When ZrTiSi2 (Pmc21) is calculated with GGA-PBEsol, the computed band gap is 0.00 eV.

We ran DD-r²SCANH on SrBi2PbO6 (R3) and found that its onset of strong absorption (10 per μm) is 3.434 eV, its reflectance at 589 nm is 16.03 %, its refractive index at 589 nm is 2.335, its extinction coefficient at 589 nm is 0.000, its refractive index at 193 nm is 2.486 and its extinction coefficient at 193 nm is 1.251.

When a magnesium substitutional on lithium in Li5ReO6 (C2/m) (Wyckoff position 4g (0, 0.32, 0)) is calculated with r²SCAN with HSE06 band edges (remark: further charges may be stable; Its formation energy is below zero at every Fermi level, so either the crystal takes up this defect in bulk, or a competing phase that would limit it isn't listed), the emission width at 300 K (hole capture at charge 0) is 0.66 eV.

When WCrIr6 (P-6m2) is calculated with r²SCAN, the states at the Fermi level per eV per atom of its element (W 5d) is 0.37, the states at the Fermi level per eV per atom of its element (Cr 3d) is 0.97 and the states at the Fermi level per eV per atom of its element (Ir 5d) is 0.53.

We ran r²SCAN+U shifted to the HSE06 gap on MgNiSi2O6 (C2/c) and found that its onset of direct absorption at 1 per μm is 6.01 eV, its computed onset above band gap is 0.12 eV, its onset of direct absorption at 10 per μm is 6.73 eV, its direct absorption at 589 nm is 0.00 per μm and its efficiency of an ideal solar cell 0.5 μm thick by direct absorption is 0.0 %.

When perovskite NaMnF3 is calculated with AM05, the spin moment of Mn is 4.12 μB.

When interstitial hydrogen in Be2SeS (I-42d) is calculated with r²SCAN with HSE06 band edges, the emission width at 300 K (electron capture at charge 0) is 0.64 eV.

We ran MACE-MPA-0 (machine-learned potential) on FeCo6Ni2 (Immm) and found that its lowest optical phonon at the zone centre (negative if imaginary) is 106.9 cm⁻¹.

When Cu2ZnAl (P4/mmm) is calculated with r²SCAN, the mean Bader basin volume (Cu) is 15.2 Å³, the mean Bader basin volume (Zn) is 12.3 Å³ and the mean Bader basin volume (Al) is 7.9 Å³.

When SrPdSn (Pnma) is calculated with r²SCAN, the reflectance (450 nm) is 47 %, the reflectance (550 nm) is 44 %, the reflectance (633 nm) is 49 % and the reflectance (650 nm) is 51 %.

We ran PET-MAD-S 1.6 (machine-learned potential) on W2Ag2CuAl3 (P4mm) (remark: without LO-TO splitting) and found that its top optical phonon is 389 cm-1.

When VNi2P2 (P-3m1) is calculated with r²SCAN, the volume is 12.8 Å³/atom.